Computed values

## Ca2LaTaO6 (Pmm2)
SevenNet-0 (machine-learned potential) results
cell volume: 175.8 Å³
number of atoms in the cell: 10

## InAl4As2P3 (R3m)
HSE results
conventional cell volume (hexagonal axes): 673.7 Å³
number of formula units Z: 3

## rock-salt ZrN (Fm-3m)
GGA-PBE results
unit cell volume: 96.93 Å³
number of formula units Z: 4

## Sc5 Se1 Te4 (R-3m)
r²SCAN results
cell volume V (hexagonal axes): 733.5 Å³
number of formula units Z: 3

## hafnium zirconium molybdenum carbide Hf2ZrMoC4 (C2/m)
GGA-PBE results
unit cell volume: 192.7 Å³
number of atoms in the cell: 16
volume per atom: 12.04 Å³

## ordered Ge0.375Si0.625 (Cm)
GGA-PBEsol results
volume of the unit cell: 337.5 Å³
number of atoms in the cell: 16

## Hf-Re-Al compound Hf9Re2Al3 (P63/mmc)
r²SCAN results
unit cell volume (Z = 2): 552.7 Å³
volume per atom: 19.74 Å³

## KFe2P2 (I4/mmm)
r²SCAN results
unit-cell volume: 195.5 Å³
number of atoms in the cell: 10
volume per atom: 19.55 Å³

## CoNiF4 (Cmmm)
GGA-PBE results
conventional cell volume: 141.0 Å³
number of formula units Z: 2
volume per atom: 11.75 Å³

## Mg2CoH6 (Fm-3m)
GGA-PBE results
cell volume: 260.3 Å³
number of formula units Z: 4

## Heusler FeCo2Ge (Fm-3m)
SevenNet-0 (machine-learned potential) results
unit cell volume: 188.5 Å³
number of atoms in the cell: 16
volume per atom: 11.78 Å³

## Au-Al-Bi compound Au5AlBi (P4/mmm)
r²SCAN results
cell volume: 140.2 Å³
number of atoms in the cell: 7

## HfSnO4 (P4/nmm)
r²SCAN results
unit cell volume: 129.3 Å³
number of formula units Z: 2

## Ca-Y-Pt compound CaYPt (Pnma)
r²SCAN results
conventional cell volume: 312.6 Å³
number of formula units Z: 4

## C3 Ge5 (P-4m2)
r²SCAN results
volume of the unit cell (Z = 1): 119.9 Å³

## bismuth vanadium tungsten oxide BiVWO7 (P-1)
r²SCAN+rVV10 results
volume of the conventional unit cell (40 atoms): 506.8 Å³